Computed values

Within r2SCAN+rVV10, SrAuVTe$_{3}$ in P2$_{1}$/m, No. 11 is found to have a magnetization M of 0.34 Bohr magnetons per atom.
The (010) surface of Nb2Co3Cu in Ama2 (4.1 Å film) was studied in PBEsol, where its magnetization M equals 0.29 Bohr magnetons per atom.
PTe$_{2}$O$_{7}$ in Pca2$_{1}$, No. 29 was studied in r2SCAN, where its magnetization M equals 0.00 Bohr magnetons per atom.
Within r2SCAN, Na$_{2}$RuO$_{3}$ in C2/m, No. 12 is found to have a magnetization M of 0.00 Bohr magnetons per atom.
NbCo2Zn in Fm-3m (+1.2% biaxial strain in the (001) plane) was studied in r2SCAN, where its magnetization M equals 0.27 Bohr magnetons per atom.
Within r2SCAN+rVV10, La$_{2}$Rh$_{3}$Bi$_{2}$ in I2$_{1}$3, No. 199 is found to have a magnetization M of 0.00 Bohr magnetons per atom.
Within LAK, Sr$_{2}$MgReO$_{6}$ in I4/m, No. 87 is found to have a magnetization M of 0.10 Bohr magnetons per atom.
MnIr$_{2}$Ga$_{8}$ in C2/m, No. 12 was studied in r2SCAN, where its magnetization M equals 0.00 Bohr magnetons per atom.
Al$_{2}$TiS$_{4}$ in Pnma, No. 62 was studied in r2SCAN+rVV10, where its magnetization M equals 0.00 Bohr magnetons per atom.
Rb$_{2}$NaTaSe$_{4}$ in Fddd, No. 70 was studied in r2SCAN+rVV10, where its magnetization M equals 0.00 Bohr magnetons per atom.
Within HSE06, rock-salt ThC in Fm-3m, No. 225 is found to have a magnetization M of 0.00 Bohr magnetons per atom.
Within r2SCAN, Ca$_{2}$Si$_{3}$S in P-3m1, No. 164 is found to have a magnetization M of 0.00 Bohr magnetons per atom.
Within PBEsol, HfFe$_{2}$ in Fd-3m, No. 227 is found to have a magnetization M of 1.01 Bohr magnetons per atom. Measurements on it find a saturation moment per atom of 0.973 μB (MgCu2 type).
L12 Ni$_{3}$Al (-2% biaxial strain in the (001) plane) was studied in AM05, where its magnetization M equals 0.15 Bohr magnetons per atom. When unstrained Ni3Al (Pm-3m) is measured, the saturation moment per atom is 0.0563 μB (magnetization measurement).
Within r2SCAN+rVV10, Th$_{6}$OsCl$_{15}$ in Im-3m, No. 229 is found to have a magnetization M of 0.05 Bohr magnetons per atom.
CuCoB2O5 in P21/c was studied in r2SCAN+U, where its magnetization M equals 0.22 Bohr magnetons per atom.
Within r2SCAN, La$_{3}$AuIn$_{2}$ in P4/mmm, No. 123 is found to have a magnetization M of 0.06 Bohr magnetons per atom.
Within r2SCAN, Ba$_{3}$Sc$_{2}$F$_{12}$ in P4/mbm, No. 127 is found to have a magnetization M of 0.00 Bohr magnetons per atom.
PbBi$_{6}$S$_{4}$ in R-3m, No. 166 was studied in r2SCAN, where its magnetization M equals 0.00 Bohr magnetons per atom.
Mn17Fe12 in I-43m was studied in r2SCAN, where its magnetization M equals 0.21 Bohr magnetons per atom.
Within r2SCAN, Hf$_{5}$Si$_{3}$B in P6$_{3}$/mcm, No. 193 is found to have a magnetization M of 0.00 Bohr magnetons per atom.
Within r2SCAN+rVV10, Na3Cr2ZrTe6 in C2/m is found to have a magnetization M of 0.58 Bohr magnetons per atom.
Within r2SCAN, V$_{5}$GaC$_{2}$ in Amm2, No. 38 is found to have a magnetization M of 0.00 Bohr magnetons per atom.
Within r2SCAN+U, Ca$_{11}$Co$_{8}$PdGe$_{12}$O$_{48}$ in C2, No. 5 is found to have a magnetization M of 0.00 Bohr magnetons per atom.